We ran r²SCAN+rVV10 on C13H18N2O4S [P-1, triclinic] and found that its ΔHf is -0.24 eV atom⁻¹.

We ran DFT-HSE06 on TlMgF3 [Pm-3m, cubic] and found that its calculated band-gap energy is 5.24 eV.

When Mg7NiO8 [P4/mmm, tetragonal] is calculated with r²SCAN+U, the ΔHf is -2.83 eV atom⁻¹.

When Ag14GaSn [Amm2, orthorhombic] is calculated with DFT-r2SCAN, the Ag–Ag nearest-neighbor distance is 2.88 Å, the dNN(Ag–Ga) is 2.88 Å and the dNN(Ag–Sn) is 2.92 Å.

When Cr2VSe4 [C2/m, monoclinic] is calculated with DFT-r2SCAN (remark: without LO-TO splitting), the highest Γ-point phonon frequency is 285 cm-1.

When the (100) surface of La4SiTe3 [Pm-3m, cubic] is calculated with RPBE (remark: on the La2SiTe side of (100), next to La and Si), the dissociative chemisorption energy of N2 with fragments on neighbouring sites at the RPBE level is -1.48 eV.

We ran DFT-HSE06 on TlV4O8 [Cm, monoclinic] and found that its largest sphere-integrated V moment magnitude is 1.47 μB.

We ran DFT-r2SCAN on CaGa4Al2 [Cmcm] and found that its plasma frequency is 4.61 eV, its Fermi velocity vF (rms) is 7.35 ×10⁵ m/s, its resistivity–mean free path product (ρλ) is 18.7 ×10⁻¹⁶ Ω m², its minimum plasma energy ħω_p is 2.62 eV, its ωp,max is 5.61 eV and its ρ0λ along the best axis is 13.6 ×10⁻¹⁶ Ω m².

We ran r²SCAN, with independent particles on HfTa4As5 [I41, tetragonal] and found that its thin-film extinction coefficient (k) at λ = 193 nm is 2.66, its real part of the film's complex refractive index at 193 nm is 2.36 and its thickness giving an optical density (OD) of 3 at a wavelength of 193 nm is 39 nm.

When C4H8Cl2CuN2O4 [C2/c, monoclinic] is calculated with r²SCAN+rVV10, the average Bader volume of N is 9.0 Å^3, the average Bader volume of H is 3.2 Å^3, the average Bader volume of Cu is 10.3 Å^3, the average Bader volume of C is 10.4 Å^3, the average Bader volume of O is 15.0 Å^3 and the average Bader volume of Cl is 30.7 Å^3.

We ran DFT-r2SCAN on Y3RhIr2 [P4/mmm] and found that its μ0M is 0.029 T and its spin polarisation P(EF) is 20 %.

We ran r²SCAN+U on BaV3O8 [P-1, triclinic] (at 600 K) and found that its frequency at 50% cumulative lattice thermal conductivity for 100 nm grains is 62 cm-1 and its frequency at 90% cumulative lattice thermal conductivity for 100 nm grains is 428 cm-1.